DFT (r2SCAN) gives Ni2Ti3 [P-3m1, trigonal] (remark: doubtful) an incompressibility of 137 GPa.

DFT (LDA) gives YAlN2 [P3m1] a harmonic mean of the directional hole effective masses of 1.869 m0.